Calculated properties

molybdenum, uniaxially strained by +3% along [111], zero transverse strain by r²SCAN → electrical resistivity at 300 K 6.1 micro-ohm cm [measured: unstrained Mo (Im-3m): resistivity = 5 μΩ cm]
Al3Ni4Si2 (R-3m, no. 166) by r²SCAN → formation energy -0.56 eV/atom
I2SeY3 (R-3m, no. 166) by r2SCAN+rVV10 → density 6.04 g/cm3, signed distance to the hull of all other phases (positive above) 200 meV atom⁻¹, cohesive energy of the solid 4.37 eV/atom, Fermi-level density of states 0.68 per eV per atom
MgZn2-type BaMg2 by PBEsol → elastic tensor component C33 47.96 GPa, elastic tensor component C44 13.22 GPa, ν_VRH 0.242, aggregate compressional wave velocity V_P 3.655 km s⁻¹, polycrystalline shear wave velocity 2.134 km s⁻¹, Debye temperature Θ_D from the average sound velocity 221.1 K
GaGeIr (F-43m, no. 216) by r²SCAN → density 10.83 g/cm3, cohesive energy of the solid 4.91 eV/atom, Fermi-level density of states 0.55 per eV per atom
HfKSe2 (P63/mmc, no. 194) by r²SCAN → formation energy -1.47 eV/atom
LiSbSe2 (Cm, no. 8) by HSE06 → theoretical smallest direct band-gap energy E_g,dir 0.30 eV
Li21Nb3Rh2Te4 (P4/nmm, no. 129) by r²SCAN → formation energy -0.53 eV/atom
NaW2N2F7 (Cm) by r²SCAN → density 5.23 g/cm3, signed distance to the hull of all other phases (positive above) 81 meV atom⁻¹, cohesive energy of the solid 4.97 eV/atom
O2PTi3 (P-3m1, no. 164) by PBEsol+DMFT at 600 K → magnetic-ion PDOS normalized to the total DOS at the poorer DMFT gap edge (0 when the gap is absent or determined by a wide band) 0.0 %
Cr2LiO4 (C2/c, no. 15) by r2SCAN+U → theoretical smallest direct band-gap energy E_g,dir 0.54 eV
NaLi2PH2 (Pmc21) by r²SCAN → dn_avg/dP 22.01 10⁻³ per GPa, max. stress optical coefficient (SOC) 20.89 per TPa, maximum acousto-optic figure of merit M_2 for longitudinal waves 21.66 10⁻¹⁵ s³/kg, Brillouin figure (n⁷p²/ρv)_max 1389.7 10⁻⁹ m² s/kg
SrTaO2N (Imma) by r²SCAN → mean atomic volume 13.1 Å^3/atom
Ge2Li3MgPd2 (P3m1, no. 156) by r²SCAN → density 5.13 g/cm3, signed distance to the hull of all other phases (positive above) 103 meV atom⁻¹, cohesive energy of the solid 3.24 eV/atom, Fermi-level density of states 0.57 per eV per atom
matlockite-type barium fluoride bromide by r2SCAN+rVV10 → magnetic moment per atom 0.00 μ_B/atom
Al7As5P2 (R3m, no. 160), -1% equibiaxial strain in (0001) by PBE → hole effective mass (harmonic mean over directions) 0.281 mₑ